First-principles data

[r²SCAN+rVV10 shifted to the HSE06 gap] P2Te2S9 in Cc: computed absorption onset energy minus bandgap = 0.12 eV, direct absorption onset at α = 10 μm⁻¹ = 2.20 eV, direct-transition absorption coefficient α(589 nm) = 0.00 per μm, ideal solar cell efficiency η (thickness L = 0.5 μm, direct absorption) = 18.5 %
[r²SCAN shifted to the HSE06 gap] trigonal SrCd₂P₂ in #164: computed absorption onset energy minus bandgap = 0.07 eV, direct absorption onset at α = 10 μm⁻¹ = 2.44 eV, direct-transition absorption coefficient α(589 nm) = 6.3 per μm, ideal solar cell efficiency η (thickness L = 0.5 μm, direct absorption) = 29.5 %
[r²SCAN shifted to the HSE06 gap + spin-orbit coupling] rhombohedral K₄HgBi₂ in #166: computed absorption onset energy minus bandgap = 0.54 eV, direct absorption onset at α = 10 μm⁻¹ = 1.58 eV, direct-transition absorption coefficient α(589 nm) = 12 per μm, ideal solar cell efficiency η (thickness L = 0.5 μm, direct absorption) = 12.6 %
[r²SCAN+U+rVV10 shifted to the HSE06 gap] monoclinic Tl₃VCl₆ in #14: computed absorption onset energy minus bandgap = 0.14 eV, direct absorption onset at α = 10 μm⁻¹ = 4.53 eV, direct-transition absorption coefficient α(589 nm) = 0.00 per μm, ideal solar cell efficiency η (thickness L = 0.5 μm, direct absorption) = 7.2 %